DFT results

Compound & Space group & Method & Result \\
\hline
SbSI & Pnma & PET-MAD-S 1.6+D3(BJ) (machine-learned potential) & conventional cell volume (Z = 4) 359.6 Å³; volume per atom 29.97 Å³ \\
Th2SbN2 & I4/mmm & DFT (r2SCAN) & conventional cell volume (10 atoms) 228.1 Å³ \\
hcp Ar & - & vdW-DF3-opt2 & conventional cell volume 71.42 Å³; number of atoms in the cell 2; volume per atom 35.71 Å³ \\
AgLiCuS2 & I-4m2 & DFT (LDA) & conventional cell volume 150.8 Å³; number of atoms in the cell 10 \\
Mg3Ir2PtIn3 & P-62m & hybrid DFT (HSE06) & conventional cell volume 158.6 Å³; number of atoms in the cell 9 \\
MoP2 & P6_3/mmc & DFT (r2SCAN) & conventional cell volume (12 atoms) 181.0 Å³ \\
NaAlNBr & R3m & PET-MAD-S 1.6 (machine-learned potential) & conventional cell volume (hexagonal axes, Z = 3) 281.2 Å³ \\
Hf3Zr2N5 & R-3m & SevenNet-0 (machine-learned potential) & conventional cell volume (hexagonal axes) 358.0 Å³; number of atoms in the cell 30; volume per atom 11.93 Å³ \\
K2Sc3Zr6O6N6 & Cm & DFT (r2SCAN) & conventional cell volume 621.0 Å³; number of atoms in the cell 46 \\
Zr10AgAu & C2/m & DFT (r2SCAN) & conventional cell volume 525.0 Å³; number of formula units Z 2 \\
CuAlNF & I-42d & DFT (r2SCAN) & conventional cell volume (Z = 8) 422.4 Å³ \\
TaMo & Cmmm & DFT (LDA) & conventional cell volume 63.86 Å³; number of atoms in the cell 4 \\
Rb9Rh2O9 & C2/m & DFT (r2SCAN) & conventional cell volume 845.2 Å³; number of formula units Z 2 \\
Y3Au4Ga7 & Immm & DFT (r2SCAN) & conventional cell volume (28 atoms) 537.6 Å³ \\
Li2Zn2InSb & R3m & DFT (LDA) & conventional cell volume (hexagonal axes) 344.4 Å³; number of atoms in the cell 18 \\
MgLaSn & P4/nmm & optB88-vdW & conventional cell volume 171.6 Å³; number of atoms in the cell 6; volume per atom 28.61 Å³ \\
Ba2CuF6 & I4/mmm & DFT (r2SCAN) & conventional cell volume (18 atoms) 268.4 Å³ \\
Al5N3PAs & Imm2 & DFT-PBEsol & conventional cell volume (20 atoms) 281.4 Å³; volume per atom 14.07 Å³ \\
Zn2CdS2Se & Cmc2_1 & DFT (LDA) & conventional cell volume 510.2 Å³; number of formula units Z 4 \\
Sc2Se3 & Pnma & hybrid DFT (HSE06) & conventional cell volume (Z = 4) 421.6 Å³ \\
Ba3Ca3BiSb2H3 & R32 & DFT (r2SCAN) & conventional cell volume (hexagonal axes) 1041 Å³; number of formula units Z 3 \\
Ge8S3Se5 & C2/m & DFT-PBE & conventional cell volume 689.7 Å³; number of formula units Z 2 \\
B3 AlSb & - & DFT (r2SCAN) & conventional cell volume 235.7 Å³; number of formula units Z 4 \\
Pb4Sn2Te3Se3 & C2/m & DFT (r2SCAN) & conventional cell volume 751.8 Å³; number of formula units Z 2 \\